First-principles data

compound & space group & case & functional & formation enthalpy [eV/atom] \\
\hline
RbSrCeCl6 & P-31c & - & r2SCAN+U & -2.62 \\
CaCd$_{5}$ & P6/mmm, No. 191 & - & PBEsol & -0.19 \\
LiScSeTe & R3m, No. 160 & - & SCAN+rVV10 & -1.28 \\
Yb$_{2}$CuGe$_{4}$O$_{12}$ & P$\bar{1}$, No. 2 & - & r2SCAN+U & -2.25 \\
Pb(CN)I & P3m1, No. 156 & - & optB86b-vdW & 0.19 \\
RuPdO2 & R-3m & - & r2SCAN+rVV10 & -0.72 \\
Na$_{2}$PtSe$_{2}$ & Cmc2$_{1}$, No. 36 & - & r²SCAN & -0.97 \\
Cs$_{2}$CuSnTeSe$_{3}$ & Cm, No. 8 & - & r²SCAN & -0.74 \\
W7Ge3 & P4/nmm & - & r²SCAN & 0.09 \\
Sr$_{3}$PdIrO$_{6}$ & C2/c, No. 15 & - & r²SCAN & -2.09 \\
Nb$_{2}$ZnC & P6$_{3}$/mmc, No. 194 & - & PET-OMAD-S (machine-learned potential) & -0.42 \\
Cd2NF & I41/amd & - & PBEsol & -0.51 \\
WMo$_{2}$Se$_{4}$Te$_{2}$ & P$\bar{6}$m2, No. 187 & - & LDA & -0.42 \\
NaMn$_{2}$Sb$_{3}$O$_{6}$ & C2/m, No. 12 & - & r2SCAN+U & -1.33 \\
Sr4PdCd3 & P4/mmm & - & r2SCAN+rVV10 & -0.36 \\
Ag$_{12}$InAu$_{3}$ & Fmm2, No. 42 & - & MACE-MPA-0 (machine-learned potential) & -0.05 \\
Au$_{4}$Ag$_{4}$Ge & I4/mmm, No. 139 & - & MACE-MPA-0 (machine-learned potential) & -0.01 \\
FeF$_{4}$ (iron tetrafluoride) & P2$_{1}$2$_{1}$2, No. 18 & - & r²SCAN & -2.19 \\
VTi$_{2}$Si$_{3}$C$_{6}$ & P3m1, No. 156 & - & r²SCAN & -0.16 \\
BaSrSi & Pnma, No. 62 & - & r²SCAN & -0.41 \\
Y6Cu11O24 & P-1 & - & r²SCAN & -1.89 \\
La$_{3}$Al$_{2}$Sn$_{4}$ & C2/m, No. 12 & - & r²SCAN & -0.63 \\
Hg$_{x}$Zn$_{1-x}$Se (x = 0.486) & F$\bar{4}$3m, No. 216 & random solid solution & r2SCAN+rVV10 & -0.53 \\
ErHS & P$\bar{6}$m2, No. 187 & - & r²SCAN & -1.78 \\